Computed values

## TiIrAuZn (P4mm)
r2SCAN meta-GGA results
mean Bader charge (Ti): 1.53 e
mean Bader charge (Ir): -1.21 e
mean Bader charge (Au): -0.85 e
mean Bader charge (Zn): 0.52 e

## La₂PdCuZn₄ (Amm2)
r2SCAN meta-GGA results
mean Bader charge (La): 1.37 e
mean Bader charge (Pd): -1.04 e
mean Bader charge (Cu): -0.64 e
mean Bader charge (Zn): -0.27 e

## LaMn₄As₁₂ (Im3̄)
r2SCAN meta-GGA results
mean Bader charge (La): 1.55 e
mean Bader charge (Mn): 0.77 e
mean Bader charge (As): -0.39 e

## Hg₂CdF₆ (P4₂/mnm)
r2SCAN meta-GGA results
mean Bader charge (Hg): 1.36 e
mean Bader charge (Cd): 1.53 e
mean Bader charge (F): -0.71 e

## CrSbPoO₆ (P3̄1c)
r2SCAN+U results
mean Bader charge (Cr): 1.89 e
mean Bader charge (Sb): 3.06 e
mean Bader charge (Po): 2.56 e
mean Bader charge (O): -1.25 e

## C₁₁H₁₁N₃O₂ (P1̄)
r2SCAN+rVV10 results
mean Bader charge (C): 0.22 e
mean Bader charge (H): 0.08 e
mean Bader charge (O): -0.53 e
mean Bader charge (N): -0.76 e

## Pb3As2Se6 (P-3)
r2SCAN+rVV10 results
mean Bader charge (Pb): 0.99 e
mean Bader charge (As): 0.48 e
mean Bader charge (Se): -0.65 e

## K₂Zn₃ScF₁₂ (R3̄m)
r2SCAN meta-GGA results
mean Bader charge (K): 0.95 e
mean Bader charge (Zn): 1.63 e
mean Bader charge (Sc): 2.24 e
mean Bader charge (F): -0.75 e

## Sc₂Ru₂C₃ (C2/m)
r2SCAN meta-GGA results
mean Bader charge (Sc): 1.68 e
mean Bader charge (Ru): 0.31 e
mean Bader charge (C): -1.32 e

## Zr₂PTe (R3m)
r2SCAN meta-GGA results
mean Bader charge (Zr): 1.56 e
mean Bader charge (P): -1.95 e
mean Bader charge (Te): -1.17 e

## ScHf₂Ru₃ (P4/mmm)
r2SCAN meta-GGA results
mean Bader charge (Sc): 1.52 e
mean Bader charge (Hf): 1.56 e
mean Bader charge (Ru): -1.55 e

## MnRh₆Ga (P4/mmm)
r2SCAN meta-GGA results
mean Bader charge (Mn): 0.91 e
mean Bader charge (Rh): -0.27 e
mean Bader charge (Ga): 0.70 e

## mixed-valence perovskite CsAuCl₃
r2SCAN+rVV10 results
mean Bader charge (Cs): 0.89 e
mean Bader charge (Au): 0.63 e
mean Bader charge (Cl): -0.50 e

## Mg₇Cu (P6̄m2)
r2SCAN meta-GGA results
mean Bader charge (Cu): -2.87 e

## PtAlSi (F4̄3m)
r2SCAN meta-GGA results
mean Bader charge (Pt): -2.83 e
mean Bader charge (Al): 2.19 e
mean Bader charge (Si): 0.65 e

## CaCu₃Al₂ (Cmcm)
r2SCAN meta-GGA results
mean Bader charge (Ca): 1.42 e
mean Bader charge (Cu): -1.36 e
mean Bader charge (Al): 1.33 e